Compound, Space group, Functional, Result
hexagonal AlWTiC, "P63mc, no. 186", PBE, cell volume V (8 atoms) 107.3 Å³
bcc Mg, -, MACE-MPA-0 (machine-learned potential), cell volume V 45.33 Å³; number of atoms in the cell 2
monoclinic Mo2V2C3, "C2/m, no. 12", r²SCAN, cell volume V (Z = 2) 148.6 Å³
Gd6TeO12, R-3, HISS, cell volume V (hexagonal axes) 802.2 Å³; number of formula units Z 3
V8Co, I4/mmm, r²SCAN, cell volume V (Z = 2) 230.6 Å³
FeRuO4, I41md, r²SCAN+U, cell volume V 252.5 Å³; number of formula units Z 4
trigonal Sc5LuN6, "P-3m1, no. 164", PET-MAD-S 1.6 (machine-learned potential), cell volume V 138.5 Å³; number of formula units Z 1
AgGaTe2, I-42d, r²SCAN, cell volume V (Z = 4) 490.4 Å³; volume per atom 30.65 Å³
LuSc2N3, P-3m1, HSE06, cell volume V 72.06 Å³; number of formula units Z 1; volume per atom 12.01 Å³
monoclinic HgCaO2, "C2/m, no. 12", HSE06, cell volume V 139.7 Å³; number of formula units Z 2
MgHgGa3As3Se2, Cm, r²SCAN+rVV10, cell volume V (Z = 2) 486.4 Å³
ThTe2S, P21/m, r²SCAN+rVV10, cell volume V 250.7 Å³; number of atoms in the cell 8; volume per atom 31.34 Å³
tetragonal Al2AgCo, "P4/mmm, no. 123", r²SCAN, cell volume V (4 atoms) 55.14 Å³
rhombohedral Mg2PbAs2O8, "R-3, no. 148", SevenNet-0 (machine-learned potential), "cell volume V (hexagonal axes, 39 atoms) 507.4 Å³; volume per atom 13.01 Å³"
trigonal ordered Na0.5Li0.5VS2, "P-3m1, no. 164", rVV10, cell volume V 126.1 Å³; number of atoms in the cell 8
cubic ZrHf3N4, "Pm-3m, no. 221", r²SCAN, cell volume V 93.28 Å³; number of formula units Z 1; volume per atom 11.66 Å³
monoclinic AlCoLiNaO4, "Cm, no. 8", PBEsol, cell volume V 140.2 Å³; number of atoms in the cell 16
gamma′-AlNi3, -, PBE, cell volume V (Z = 1) 45.35 Å³
layered perovskite Sr2RuO4, I4/mmm, LDA, cell volume V 180.5 Å³; number of atoms in the cell 14; volume per atom 12.90 Å³
trigonal Mg6Ca3Sb2PAs3, "P31m, no. 157", BEEF-vdW, cell volume V (Z = 1) 381.0 Å³
zincblende GaN, "F-43m, no. 216", PET-OMat-S (machine-learned potential), cell volume V (Z = 4) 94.06 Å³
V2TaNbC4, P4/mmm, MACE-MPA-0 (machine-learned potential), cell volume V 81.98 Å³; number of atoms in the cell 8
orthorhombic NbBiO4, "Cmc21, no. 36", r²SCAN, cell volume V (Z = 4) 333.7 Å³
orthorhombic AuCu2RuLa4, "Pmm2, no. 25", r²SCAN, cell volume V 204.3 Å³; number of formula units Z 1
Li5BrI4, I4/mmm, r²SCAN, cell volume V 522.3 Å³; number of atoms in the cell 20
tetragonal AlGaSb2, "P-4m2, no. 115", PBE+D3, cell volume V 119.7 Å³; number of formula units Z 1
tetragonal Cd5SSe4, "I-4m2, no. 119", Stillinger-Weber (force field), cell volume V 541.9 Å³; number of formula units Z 2
orthorhombic La2Mg, "Cmcm, no. 63", PBEsol, cell volume V (Z = 4) 378.9 Å³
tetragonal ZrTiCN, "P4mm, no. 99", PET-OMat-S (machine-learned potential), cell volume V (8 atoms) 91.04 Å³
monoclinic Sn17CoSe35Br, "Cm, no. 8", r²SCAN+rVV10, cell volume V 2818 Å³; number of atoms in the cell 108
trigonal Mo4WNb4Li4B27, "P31m, no. 157", r²SCAN, cell volume V (Z = 2) 695.2 Å³
tetragonal Zn2Ni3W, "P4/mmm, no. 123", PET-OMat-S (machine-learned potential), cell volume V (Z = 1) 74.92 Å³